Calculations on CaSb4O8 (space group P-1) with r2SCAN yield a unit cell volume of 202.2 Å³ and a number of atoms in the cell of 13.
With r2SCAN, we obtain for VFe4Pd5 (space group P4/mmm) a unit cell volume of 137.4 Å³ and a number of atoms in the cell of 10.
With PET-OMAD-S (machine-learned potential), we obtain for the cesium gold indium iodide Cs2AuInI6 (space group P4/mmm) a unit cell volume (10 atoms) of 395.9 Å³.
With MACE-MPA-0 (machine-learned potential), we obtain for HfTiO4 (space group Cm) a unit cell volume (24 atoms) of 326.7 Å³.
With rev-vdW-DF2, we obtain for YIrSi3 (space group I4mm) a unit cell volume (Z = 2) of 172.1 Å³ and a volume per atom of 17.21 Å³.
Calculations on α-tungstia (space group P4/ncc) with PET-MAD-S 1.6 (machine-learned potential) yield a unit cell volume of 217.8 Å³, a number of formula units Z of 4 and a volume per atom of 13.61 Å³.
Calculations on Ba2NpCmO6 (space group C2/m) with r2SCAN+U yield a unit cell volume (20 atoms) of 339.2 Å³.
Calculations on BaNiZnP4 (space group I-4m2) with r2SCAN yield a unit cell volume (Z = 2) of 265.9 Å³.
Calculations on Tl5Br4I (space group C2/m) with r2SCAN yield a unit cell volume of 768.9 Å³ and a number of formula units Z of 2.
Calculations on Al3In3N2Sb4 (space group P3m1) with r2SCAN yield a unit cell volume of 302.4 Å³ and a number of atoms in the cell of 12.
Calculations on K2H2SeS (space group P1) with r2SCAN yield a unit cell volume (Z = 2) of 402.1 Å³ and a volume per atom of 33.51 Å³.
Calculations on the gallium aluminum indium nitride Ga2AlIn5N8 (space group P1) with r2SCAN yield a unit cell volume of 219.3 Å³ and a number of atoms in the cell of 16.
With r2SCAN, we obtain for SiCO4 (space group P21) a unit cell volume of 127.2 Å³ and a number of atoms in the cell of 12.
With r2SCAN+D4, we obtain for Sr2SeH2 (space group P-3m1) a unit cell volume of 112.0 Å³ and a number of atoms in the cell of 5.
With HSEsol, we obtain for the tantalum niobium vanadium nitride Ta2NbVN4 (space group Pmm2) a unit cell volume of 79.74 Å³ and a number of atoms in the cell of 8.
With PET-OMAD-S (machine-learned potential), we obtain for the potassium yttrium bismuth sulfide K2YBiS4 (space group P2/m) a unit cell volume of 206.3 Å³ and a number of atoms in the cell of 8.
With r2SCAN+rVV10, we obtain for the Ba-Au-Bi compound BaAuBi (space group I41md) a unit cell volume of 392.8 Å³ and a number of formula units Z of 4.
With SCAN+rVV10, we obtain for GaAgSeSO8 (space group Cm) a unit cell volume (Z = 2) of 297.1 Å³ and a volume per atom of 12.38 Å³.
With rVV10, we obtain for the tantalum tin selenide TaSnSe4 (space group P-6m2) a unit cell volume (6 atoms) of 146.8 Å³.
Calculations on GaBNSb (space group P-6m2) with vdW-DF-cx yield a unit cell volume of 70.67 Å³ and a number of atoms in the cell of 4.
With PBEsol, we obtain for InBiTa2O8 (space group P-1) a unit cell volume of 304.0 Å³, a number of formula units Z of 2 and a volume per atom of 12.67 Å³.
With HSE06, we obtain for YGG (YGG) a unit cell volume (160 atoms) of 1851 Å³.
With PET-OMat-S (machine-learned potential), we obtain for the hafnium titanium nitride HfTi4N5 (space group I4/m) a unit cell volume of 201.9 Å³, a number of atoms in the cell of 20 and a volume per atom of 10.10 Å³.
With PET-OMAD-S (machine-learned potential), we obtain for the hafnium tungsten oxide HfWO5 (space group Amm2) a unit cell volume (Z = 2) of 196.3 Å³.
Calculations on Sr3CrS5 (space group P63/mcm) with r2SCAN yield a unit cell volume (18 atoms) of 397.3 Å³.
With PBEsol, we obtain for the Rh-Al-Ga compound Rh8AlGa7 (space group R3) a unit cell volume (hexagonal axes) of 663.6 Å³ and a number of atoms in the cell of 48.
Calculations on the Ta-Pt compound TaPt (space group P4/nmm) with EAM (force field) (remark: doubtful: it relaxed to a cell whose proportions differ from the given one's by over 8%) yield a unit cell volume (4 atoms) of 68.68 Å³.
Calculations on molybdenum boron carbide (space group Cmcm) with r2SCAN yield a unit cell volume of 165.3 Å³, a number of formula units Z of 4 and a volume per atom of 10.33 Å³.
Calculations on Ba(OH)2·2H2O (space group Cm) with r2SCAN+rVV10 yield a unit cell volume of 206.8 Å³ and a number of formula units Z of 2.
Calculations on the Cd-Pt-In compound Cd3Pt4In (space group I4/mmm) with PBEsol yield a unit cell volume (Z = 2) of 268.3 Å³.
With r2SCAN-L, we obtain for the strontium cadmium titanium nitride SrCdTi2N4 (space group P4mm) a unit cell volume (Z = 1) of 110.7 Å³.
With r2SCAN, we obtain for NbAgAu2 (space group P4/mmm) a unit cell volume (Z = 1) of 69.52 Å³.